Computed values

formula & symmetry & system & theory & remark & net moment [μB per atom] \\
\hline
PrOs2Si2 & I4/mmm & - & r2SCAN meta-GGA & 4f moments left out & 0.00 \\
Ti3Nb3Au & P-1 & - & r2SCAN meta-GGA & - & 0.09 \\
MoNiSn & P63/mmc & on the lattice of NbNiSn & r2SCAN meta-GGA & - & 0.46 \\
cubic Laves phase NbCo2 & - & - & LAK & - & 1.53 \\
Ti(SO4)(SeO3) & P-3 & - & r2SCAN+rVV10 & - & 0.00 \\
SrMn2As2 & P-3m1 & - & DFT-LDA & in its own antiferromagnetic order & 0.00 \\
YFe2S3 & P-3m1 & - & DFT (PBEsol) & not the ground state & 1.16 \\
Au4Ni3 & I4/mmm & - & r2SCAN meta-GGA & - & 0.19 \\
Ti2VPd & Ama2 & - & r2SCAN meta-GGA & - & 0.00 \\
K2LiMnCl6 & P-3m1 & - & r2SCAN+U+rVV10 & - & 0.40 \\
Ta2Mn4Al3C3 & C2/c & - & r2SCAN meta-GGA & - & 0.00 \\
CrB-type ScGa & - & - & r2SCAN meta-GGA & the magnetic order is undecided & 0.10 \\
K2VBr6 & C2/m & (001) surface, 17.8 Å film & DFT (PBEsol) & - & 0.11 \\
EuAu2Ge2 & I4/mmm & - & DFT (PBEsol) & - & 1.37 \\
V3W5Cu2 & P4/mmm & - & r2SCAN meta-GGA & - & 0.00 \\
Cr2Ni6Rh & Fmmm & - & r2SCAN meta-GGA & - & 0.35 \\
Y3P2S & Immm & - & r2SCAN meta-GGA & - & 0.00 \\
AlTiS3 & I41/amd & - & r2SCAN+rVV10 & the magnetic order is undecided & 0.00 \\
C14H10N2O6V & P-1 & - & r2SCAN+rVV10 & - & 0.03 \\
Rb2Na3InO4 & Pnnm & - & r2SCAN+rVV10 & - & 0.00 \\
Ce2O2S & P-3m1 & - & r2SCAN meta-GGA & - & 0.40 \\
YNiZn4 & P6_3/mmc & - & r2SCAN meta-GGA & - & 0.00 \\
LiCu2AsSe4 & I-4 & - & HSE06 hybrid DFT & - & 0.00 \\
UNi2Si2 & P4/nmm & - & r2SCAN meta-GGA & not the ground state & 0.53 \\